## monoclinic Ba2 Ce1 S6 Sn1 (space group P2_1/c)
r2SCAN+rVV10 results
nearest neighbours (Sn–S): 2.54 Å
nearest neighbours (Ce–S): 2.67 Å
nearest neighbours (Ba–S): 3.17 Å

## rhombohedral C1 Se3 Te3 Y8 (space group R-3m)
r2SCAN+rVV10 results
nearest neighbours (Y–C): 2.50 Å
nearest neighbours (Y–Se): 2.80 Å
nearest neighbours (Y–Te): 3.07 Å

## MnH2I4 (space group P-1)
r2SCAN+U+rVV10 results
nearest neighbours (H–I): 1.66 Å
nearest neighbours (Mn–I): 2.86 Å

## orthorhombic Mo1 Ta3 (space group Pmma)
r2SCAN meta-GGA results
nearest neighbours (Ta–Mo): 2.73 Å
nearest neighbours (Ta–Ta): 2.83 Å

## orthorhombic Au3 Ba1 La1 (space group Cmcm)
r2SCAN meta-GGA results
nearest neighbours (Au–Au): 2.81 Å
nearest neighbours (La–Au): 3.10 Å
nearest neighbours (Ba–Au): 3.40 Å

## trigonal F6 Li1 Ru1 Sr1 (space group P312)
r2SCAN meta-GGA results
nearest neighbours (Ru–F): 2.00 Å
nearest neighbours (Li–F): 2.04 Å
nearest neighbours (Sr–F): 2.42 Å

## TiNb6Mo3 (space group P21/m)
r2SCAN meta-GGA results
nearest neighbours (Nb–Mo): 2.74 Å
nearest neighbours (Nb–Nb): 2.80 Å
nearest neighbours (Ti–Nb): 2.83 Å

## cubic Co4 Hf1 Rh1 (space group F-43m)
r2SCAN meta-GGA results
nearest neighbours (Co–Co): 2.38 Å
nearest neighbours (Hf–Co): 2.79 Å
nearest neighbours (Co–Rh): 2.80 Å

## orthorhombic Cd3 O4 Sr1 (space group Cmmm)
r2SCAN meta-GGA results
nearest neighbours (Cd–O): 2.34 Å
nearest neighbours (Sr–O): 2.46 Å

## triclinic C10H15As5Cu2FeI2 (space group P-1)
r2SCAN+rVV10 results
nearest neighbours (C–H): 1.09 Å
nearest neighbours (C–C): 1.43 Å
nearest neighbours (Fe–C): 2.09 Å
nearest neighbours (As–As): 2.35 Å
nearest neighbours (Cu–As): 2.42 Å
nearest neighbours (Cu–I): 2.69 Å

## hexagonal Ag5 Ca3 F12 (space group P-62m)
r2SCAN meta-GGA results
nearest neighbours (Ca–F): 2.18 Å
nearest neighbours (Ag–F): 2.31 Å

## orthorhombic Co1 Ge2 Ho1 (space group Cmcm)
r2SCAN meta-GGA results
nearest neighbours (Co–Ge): 2.23 Å
nearest neighbours (Ho–Ge): 3.07 Å

## tetragonal Pd1 Rh2 Sn1 (space group I4/mmm)
r2SCAN meta-GGA results
nearest neighbours (Rh–Pd): 2.75 Å
nearest neighbours (Rh–Sn): 2.75 Å

## orthorhombic Mg6 Pt5 Rh1 (space group Cmmm)
r2SCAN meta-GGA results
nearest neighbours (Mg–Rh): 2.69 Å
nearest neighbours (Mg–Pt): 2.70 Å

## Tl2SiSe3 (space group P-1)
r2SCAN+rVV10 results
nearest neighbours (Si–Se): 2.23 Å
nearest neighbours (Tl–Se): 3.07 Å

## La2Mg4IrPt (space group Amm2)
r2SCAN meta-GGA results
nearest neighbours (Mg–Ir): 2.76 Å
nearest neighbours (Mg–Pt): 2.78 Å
nearest neighbours (La–Pt): 3.00 Å
nearest neighbours (La–Ir): 3.02 Å